Calculated properties

crystal & symmetry & case & method & remark & result \\
\hline
orthorhombic CsCuPuS3 & Cmcm & - & r2SCAN+rVV10 & - & enthalpy of formation -1.53 eV per atom \\
tetragonal Ag2CuSiS4 & I-4 & - & SevenNet-l3i5 (machine-learned potential) & - & enthalpy of formation -0.33 eV per atom \\
hexagonal Ba5As3(10-13) surface & P6_3/mcm & - & r2SCAN+rVV10 & - & specific surface energy 0.59 J/m² \\
rhombohedral Hf3Fe8Ir & R3m & - & DFT-r2SCAN & - & spontaneous magnetization 1.25 T; spin polarisation at the Fermi level -33 % \\
Cd5SSe2Te2 & R3m & - & TASK & - & effective mass of electrons 0.16 m₀ \\
rhombohedral IrTe6Cl3 & R-3c & - & r2SCAN+rVV10 & - & 5d orbital population per Ir atom (occupied states) 8.0; occupied Ir 5d band center relative to the valence band maximum -2.59 eV; 5s orbital population per Te atom (occupied states) 1.9; occupied Te 5s band center relative to the valence band maximum -11.09 eV; 5p orbital population per Te atom (occupied states) 3.8; occupied Te 5p band center relative to the valence band maximum -3.12 eV \\
Ba3Pt & Cmcm & - & r2SCAN+rVV10 & - & density of states at the Fermi level with spin-orbit coupling 0.57 per eV per atom \\
tetragonal Sc4ZnIn3 & P4/mmm & - & DFT-r2SCAN & - & elastic constant C11 98.5 GPa; elastic constant C12 58.8 GPa; elastic constant C13 65.3 GPa; elastic constant C33 89.9 GPa; elastic constant C44 67.2 GPa; elastic constant C66 62.5 GPa \\
monoclinic GaNbO4 (gallium niobate) & C2/m & (001) plane strained biaxially by +1.5% & DFT-r2SCAN & without LO-TO splitting & highest optical phonon frequency at Γ 917 1/cm \\
hexagonal NaAgTe & P6_3/mmc & - & SevenNet-l3i5 (machine-learned potential) & - & lowest zone-center optical phonon frequency (negative if imaginary) -32.87 1/cm \\
rhombohedral SrIrZn2 & R3m & - & DFT-r2SCAN & - & real part of the relative permittivity at 633 nm -8.8; imaginary permittivity ε″ at 633 nm 16 \\
hexagonal Cs6MnTe4 & P6_3mc & - & r2SCAN+rVV10 & - & 5p orbital population per Cs atom (occupied states) 6.0; occupied Cs 5p band center relative to the valence band maximum -8.82 eV; 3d orbital population per Mn atom (occupied states) 5.4; occupied Mn 3d band center relative to the valence band maximum -2.63 eV; 5s orbital population per Te atom (occupied states) 1.8; occupied Te 5s band center relative to the valence band maximum -9.56 eV \\
LaZn4 & Cmcm & (110) surface, ending in Zn over 2 Zn & DFT-r2SCAN & - & specific surface energy 1.06 J/m² \\
tetragonal MgNi2AuN & P4/mmm & - & DFT-HSE06 & - & average volume per atom 12.0 Å³ per atom \\
tetragonal K3NiCl6 & P4/mnc & - & r2SCAN+U+rVV10 & - & Ni–Cl nearest-neighbor distance 2.23 Å; K–Cl nearest-neighbor distance 2.98 Å \\
orthorhombic TiMoN2 & Pnma & - & DFT-r2SCAN & - & enthalpy of formation -1.18 eV per atom \\
tetragonal MoRhPd & I4mm & - & DFT-r2SCAN & - & molybdenum 4d density of states at the Fermi energy per eV per molybdenum atom 1.14; rhodium 4d density of states at the Fermi energy per eV per rhodium atom 0.89; palladium 4d density of states at the Fermi energy per eV per palladium atom 0.41 \\
rhombohedral CaMn4O5 & R-3m & - & r2SCAN+U & - & average volume per atom 11.5 Å³ per atom \\
rhombohedral WB2 (tungsten diboride) & R-3m & - & PET-OMAD-S (machine-learned potential) & - & enthalpy of formation -0.38 eV per atom \\
cubic Ca4Mg4Fe3H22 & P-43m & - & DFT-r2SCAN & - & average volume per atom 8.8 Å³ per atom \\
orthorhombic CrMnPt2 & Pmmm & - & DFT-r2SCAN & - & chromium 3d density of states at the Fermi energy per eV per chromium atom 0.82; manganese 3d density of states at the Fermi energy per eV per manganese atom 0.21; platinum 5d density of states at the Fermi energy per eV per platinum atom 0.42 \\
Sr2TeBr2 & R-3m & +2.25% uniaxial strain along [0001], other dimensions held & r2SCAN+D3(BJ) & without LO-TO splitting & highest optical phonon frequency at Γ 161 1/cm \\
rhombohedral PtCuAg2 & R3m & - & DFT-r2SCAN & - & enthalpy of formation -0.03 eV per atom \\
rhombohedral ordered AlP0.5Sb0.5 & R3m & uniaxial ε_[0001] = +2.25%, ε⊥ = 0 & MACE-MPA-0 (machine-learned potential) & - & elastic strain energy 4.797 meV/atom; uniaxial stress (tension positive) 2.676 GPa \\